Simulation summary

Mg4ScS5 (space group I4/mmm, no. 139) / r²SCAN / reflectance (450 nm) 16 % / reflectance (550 nm) 12 % / reflectance (633 nm) 11 % / reflectance (650 nm) 11 %
Pt7InGe2 (space group I4/mmm, no. 139) / r²SCAN / reflectance (450 nm) 57 % / reflectance (550 nm) 59 % / reflectance (633 nm) 62 % / reflectance (650 nm) 62 %